Simulation summary

formula & symmetry & theory & remark & result \\
\hline
hexagonal Al2Cd3La & P6/mmm & HSE06 & - & cell volume V (Z = 1) 137.8 Å³; volume per atom 22.96 Å³ \\
trigonal TiSiC2 & P3m1 & PBE & - & cell volume V 94.52 Å³; number of atoms in the cell 8 \\
monoclinic HgCd4STe4 & Cm & r2SCAN & - & cell volume V 662.5 Å³; number of formula units Z 2; volume per atom 33.13 Å³ \\
monoclinic MgSrO4 & C2 & r2SCAN & - & cell volume V (12 atoms) 146.8 Å³; volume per atom 12.24 Å³ \\
cubic Zr3Si & Pm-3m & PET-OMAD-S (machine-learned potential) & - & cell volume V (4 atoms) 76.17 Å³; volume per atom 19.04 Å³ \\
trigonal Bi2Rb3Br3Cl6 & P321 & r²SCAN+rVV10 & - & cell volume V (Z = 1) 483.1 Å³ \\
L10 FePt & - & PBEsol & not the ground state & cell volume V (2 atoms) 26.62 Å³; volume per atom 13.31 Å³ \\
monoclinic MnBiTe3 & C2/m & optB88-vdW & - & cell volume V 620.1 Å³; number of formula units Z 4 \\
cubic Cr & Im-3m & r2SCAN & - & cell volume V 26.00 Å³; number of atoms in the cell 2 \\
hexagonal close-packed Lu & - & r²SCAN+rVV10 & - & cell volume V 57.41 Å³; number of atoms in the cell 2 \\
In2GaAlAs4 & Pmm2 & LDA & - & cell volume V (8 atoms) 198.0 Å³; volume per atom 24.75 Å³ \\
tetragonal Mn2LaGeSi & I4mm & PBEsol & - & cell volume V 169.4 Å³; number of atoms in the cell 10; volume per atom 16.94 Å³ \\
trigonal BiPbAs & P3m1 & r²SCAN+rVV10 & - & cell volume V (9 atoms) 270.6 Å³ \\
hexagonal Si3Sb4 & P6_3/m & PET-OMAD-S (machine-learned potential) & - & cell volume V (14 atoms) 436.8 Å³; volume per atom 31.20 Å³ \\
tetragonal Ti2AuAs3 & P-4m2 & PBEsol & - & cell volume V 101.2 Å³; number of atoms in the cell 6 \\
Zn2SSe & Ima2 & PBE & - & cell volume V 697.7 Å³; number of formula units Z 8; volume per atom 21.80 Å³ \\
K3InBr4 & I4/mmm & HSEsol & - & cell volume V 562.2 Å³; number of formula units Z 2 \\
monoclinic Cr2NaO4 & P2_1/m & r²SCAN+rVV10 & - & cell volume V 160.0 Å³; number of atoms in the cell 14 \\
monoclinic V5CrF24 & P2 & r²SCAN+rVV10 & - & cell volume V 351.6 Å³; number of formula units Z 1; volume per atom 11.72 Å³ \\
triclinic IrO7N2 & P1 & r²SCAN+rVV10 & - & cell volume V 568.4 Å³; number of atoms in the cell 40; volume per atom 14.21 Å³ \\
orthorhombic Pt5Mn & Cmmm & HSE06 & - & cell volume V 181.3 Å³; number of atoms in the cell 12 \\
monoclinic Sc2Se3 & P2_1/m & r²SCAN+D3(BJ)-ATM & - & cell volume V 242.6 Å³; number of formula units Z 2 \\
cubic Ag3SbTe4 & Pm-3m & PET-OMat-S (machine-learned potential) & - & cell volume V 214.1 Å³; number of atoms in the cell 8 \\
triclinic MoFeO4 & P-1 & r²SCAN+U & - & cell volume V 134.5 Å³; number of atoms in the cell 12; volume per atom 11.21 Å³ \\
ScNaO2 & R-3m & SevenNet-l3i5 (machine-learned potential) & - & cell volume V (hexagonal axes) 174.1 Å³; number of atoms in the cell 12 \\
orthorhombic AlInMgS4 & Pnma & r²SCAN+rVV10 & - & cell volume V 585.2 Å³; number of formula units Z 4 \\
half-Heusler NiScSb & - & LDA & - & cell volume V 212.9 Å³; number of formula units Z 4 \\
tetragonal MoWO4 & I4_1md & r²SCAN+U & - & cell volume V 282.0 Å³; number of atoms in the cell 24 \\
monoclinic Ni2CoPtSi4 & Pm & SevenNet-0 (machine-learned potential) & doubtful: it relaxed to a cell whose proportions differ from the given one's by over 8% & cell volume V 103.0 Å³; number of atoms in the cell 8; volume per atom 12.87 Å³ \\
trigonal Pd2LaCaAs2 & P-3m1 & PET-OMat-S (machine-learned potential) & - & cell volume V (6 atoms) 133.7 Å³ \\
tetragonal Co2NbTaSi4 & P-4m2 & SevenNet-0 (machine-learned potential) & - & cell volume V 109.1 Å³; number of formula units Z 1 \\
triclinic GaIn2AsPSb & P1 & r²SCAN-L & - & cell volume V 166.4 Å³; number of formula units Z 1 \\